Calculated properties

Compound & Space group & Theory & Remark & Result \\
\hline
K$_5$As$_3$O$_{10}$ & No. 19 & r2SCAN & - & enthalpy of formation -1.8 eV/atom \\
Nb$_2$SiB & No. 194 & SCAN & - & near-Fermi-level density of states (DOS, window half-width ≈ 0.4 eV) 0.410 states/eV per atom \\
Sc$_2$Ru$_6$BC & No. 225 & r2SCAN & - & nearest-neighbour Ru–C distance 2.01 Å; nearest-neighbour Ru–B distance 2.06 Å; nearest-neighbour Sc–Ru distance 2.88 Å \\
NaTi$_2$N$_3$ & No. 63 & r2SCAN & - & m$_e$*[010] 0.087 m0; electron effective mass along [001] 0.32 m0; electron effective mass along a 7.5 m0 \\
NbMo$_6$(20$\bar{2}$5) surface & No. 166 & r2SCAN & - & E$_{vac}$ − E$_F$ 3.9 eV \\
ordered Cs$_{0.5}$Rb$_{0.375}$Na$_{0.125}$Br & No. 166 & r2SCAN+rVV10 & - & EFG tensor eigenvalue V$_{zz}$ for Rb 1.89 ×10²¹ V/m²; (V$_{xx}$ − V$_{yy}$)/V$_{zz}$ at the Rb site 0.65; size of the Rb NMR quadrupolar coupling C$_Q$ 6.10 MHz; highest pure quadrupole resonance frequency of rubidium 3.25 MHz; EFG tensor eigenvalue V$_{zz}$ for Na 0.085 ×10²¹ V/m²; (V$_{xx}$ − V$_{yy}$)/V$_{zz}$ at the Na site 0.00 \\
CaMg$_2$P$_2$O$_8$ & No. 147 & LDA & doubtful: it includes the strain energy of another functional's geometry & enthalpy of formation -3.0 eV/atom \\
TiNi$_4$Pt$_3$ & No. 139 & r2SCAN & - & plasma energy 3.50 eV; root-mean-square Fermi velocity 3.04 ×10⁵ m/s; bulk resistivity × electron mean free path 14.9 ×10⁻¹⁶ Ω m²; ω$_p$,min 2.56 eV; ω$_p$,max 3.89 eV; product of resistivity and electron mean free path along the most favourable axis 12.8 ×10⁻¹⁶ Ω m² \\
CdNpBr$_6$ & No. 12 & r2SCAN+rVV10 & - & Bader partial charge averaged over Cd sites 1.10 e; Bader partial charge averaged over Np sites 2.14 e; Bader partial charge averaged over Br sites -0.54 e \\
ordered PbSe$_{0.75}$Te$_{0.25}$ & No. 44 & MACE-MPA-0 (machine-learned potential) & doubtful: it relaxed to a cell whose proportions differ from the given one's by over 8% & mean atomic volume 38 Å^3/atom \\
orthorhombic V$_3$B$_4$ (110) on a monoclinic Sc$_2$Si$_2$O$_7$ (010) substrate & - & r2SCAN+rVV10 & this method failed a lab check: work of separation & W$_{sep}$ 1.85 J m-2 \\
orthorhombic barium disilicide & - & r2SCAN & - & Fröhlich coupling constant α for electrons 0.712; electron polaron binding energy E$_p$ 14 meV; e⁻ polaron eff. mass 0.50 m0; hole Fröhlich coupling constant 0.769; hole-polaron binding energy E$_b$ 15 meV; polaron mass for holes 0.62 m0 \\